crystal, functional, theoretical direct gap Eg^dir [eV], experiment
gamma-trisilicon tetranitride, HSE06 hybrid DFT, 4.83, band gap 4.8 eV (c (cubic))